Ca₂Mn₂O₂SeS (space group Cm), for T = 300 K by DFT (r2SCAN) -> lattice thermal conductivity along the a axis 3.5 W/m·K, lattice contribution to the b-axis thermal conductivity 5.0 W/m·K, lattice thermal conductivity along [001] 3.2 W/m·K
Mg₄PbSiO₈ (space group P3m1) by DFT-PBEsol -> strong-absorption onset (α = 10 μm⁻¹) 2.763 eV, reflectance at 589 nm 15.23 %, real refractive index (589 nm) 2.276, imaginary part of the refractive index at 589 nm 0.082, real refractive index (193 nm) 2.201, imaginary part of the refractive index at 193 nm 0.605
Rh2IrTe6 (space group C2/m) by DFT (r2SCAN) -> σ_abs/V for a small spherical nanoparticle in water at λ = 400–700 nm 10 μm²/μm³, σ_abs/V for a small spherical nanoparticle in water at λ = 700–1350 nm 3.3 μm²/μm³
GaGeTe on MoSi2N4 by r2SCAN+rVV10 with HSE06 band edges (remark: this method failed a lab check: barrier for holes) -> VBM of MoSi₂N₄ relative to GaGeTe -0.634 eV
La₂Ga₃Ge (space group Pmm2) by DFT (r2SCAN) -> La 5d PDOS per atom integrated over occupied states 2.1, normalized first moment of the occupied La 5d projected density of states about EF -1.90 eV, La 4f PDOS per atom integrated over occupied states 0.1, normalized first moment of the occupied La 4f projected density of states about EF -1.75 eV, Ga 4s PDOS per atom integrated over occupied states 1.0, normalized first moment of the occupied Ga 4s projected density of states about EF -7.03 eV
Ti2RhZn (space group P4/mmm) by DFT (r2SCAN) -> reflectivity for light of wavelength 450 nm 44 %, reflectivity for light of wavelength 550 nm 50 %, reflectivity for light of wavelength 633 nm 56 %, reflectivity for light of wavelength 650 nm 57 %
La₂AuP₂O (space group C2/m) by HSE06+SOC -> undoped Seebeck coefficient at room temperature -99 uV/K, undoped Seebeck coefficient at 600 K -46 uV/K, undoped Seebeck coefficient at 900 K -25 uV/K
LaAgMoWO₈ (space group I-4) by r2SCAN+rVV10 -> hole effective mass mh* harmonically averaged over directions 5.568 m_e, energy relative to the composition-weighted average of LaAgMo₂O₈ and LaAgW₂O₈ in their I-4 forms -1.312 meV/atom
VFeSi₂ (space group P2₁) by DFT (r2SCAN) -> calculated Eg 0.00 eV
Cu₃NbTe₃Se (space group R3m) by r2SCAN+SOC (remark: The undoped crystal's own electrons and holes change the coefficient by 10 μV/K or more up to 10¹⁸ per cm³ at 900 K, and the second set's often at heavier doping and lower temperature too. Those values hang on the gap, and on giving electrons and holes the same relaxation time. r2SCAN usually makes a gap too narrow. HSE06 gives these bands a gap of 1.40 eV) -> intrinsic Seebeck coefficient along the a axis at 600 K 330 uV/K, intrinsic Seebeck coefficient along the a axis at 900 K 214 uV/K, undoped c-axis Seebeck coefficient at 600 K 175 uV/K, undoped c-axis Seebeck coefficient at 900 K 168 uV/K
La₂TiTaN₅ (space group Cmc2₁) by hybrid DFT (HSE06) -> calculated Eg 1.00 eV
A-type sesquioxide-type La₂O₃(0001)–Cu₃Au(111) interface by r2SCAN+rVV10 -> interface spacing 2.13 angstrom